First-principles data

At the r2SCAN+U level, trigonal PdNi₂F₆ in P-31m, No. 162 shows a Ni-projected ⟨ωph⟩ of 239 cm^-1, a Pd-projected ⟨ωph⟩ of 163 cm^-1 and a F-projected ⟨ωph⟩ of 308 cm^-1.

According to r2SCAN+rVV10, tetragonal Mg₂SiSe₄ in I-42m, No. 121 has a Mg-projected ⟨ωph⟩ of 245 cm^-1, a Si-projected ⟨ωph⟩ of 373 cm^-1 and a Se-projected ⟨ωph⟩ of 140 cm^-1.

According to r²SCAN, cubic TiNa₈As₄ in Fd-3m, No. 227 has a Na-projected ⟨ωph⟩ of 149 cm^-1, a Ti-projected ⟨ωph⟩ of 255 cm^-1 and an As-projected ⟨ωph⟩ of 129 cm^-1.

According to r²SCAN, orthorhombic AlPtPr in Pnma, No. 62 has a Pr-projected ⟨ωph⟩ of 106 cm^-1, a Pt-projected ⟨ωph⟩ of 86 cm^-1 and an Al-projected ⟨ωph⟩ of 238 cm^-1.

According to r²SCAN, trigonal CrEuTeO₆ in P-31c, No. 163 has a Eu-projected ⟨ωph⟩ of 114 cm^-1, a Cr-projected ⟨ωph⟩ of 321 cm^-1, a Te-projected ⟨ωph⟩ of 248 cm^-1 and an O-projected ⟨ωph⟩ of 447 cm^-1.

At the r2SCAN+U level, α-V₂CoO₆ in C2/m, No. 12 shows a Co-projected ⟨ωph⟩ of 179 cm^-1, a V-projected ⟨ωph⟩ of 383 cm^-1 and an O-projected ⟨ωph⟩ of 446 cm^-1.

According to r2SCAN+rVV10, Ag2CdSiTe2Se2 in C2 has an Ag-projected ⟨ωph⟩ of 77 cm^-1, a Cd-projected ⟨ωph⟩ of 89 cm^-1, a Si-projected ⟨ωph⟩ of 331 cm^-1, a Te-projected ⟨ωph⟩ of 110 cm^-1 and a Se-projected ⟨ωph⟩ of 148 cm^-1.

At the r2SCAN+U level, trigonal MoTa₂Ba₃O₉ in P-3m1, No. 164 shows a mean vibrational frequency of 301 cm^-1, a Debye temperature from the mean phonon frequency of 577 K, a width of the widest forbidden frequency range between phonon bands of 80 cm^-1, a zero-point energy correction of 55.9 meV per atom and a gravimetric heat capacity at constant volume (298 K) of 0.302 J/g·K.

According to r2SCAN+rVV10, K2S2 in P-62m has a K-projected ⟨ωph⟩ of 121 cm^-1 and a S-projected ⟨ωph⟩ of 190 cm^-1.

According to r²SCAN, orthorhombic Li₂B₂S₅ in Cmcm, No. 63 has a Li-projected ⟨ωph⟩ of 261 cm^-1, a B-projected ⟨ωph⟩ of 650 cm^-1 and a S-projected ⟨ωph⟩ of 259 cm^-1.

At the r²SCAN level, LaBiO3 in R-3 shows a La-projected ⟨ωph⟩ of 133 cm^-1, a Bi-projected ⟨ωph⟩ of 105 cm^-1 and an O-projected ⟨ωph⟩ of 326 cm^-1.

At the r2SCAN+rVV10 level, hexagonal Sb₂Te shows a Sb-projected ⟨ωph⟩ of 97 cm^-1 and a Te-projected ⟨ωph⟩ of 89 cm^-1.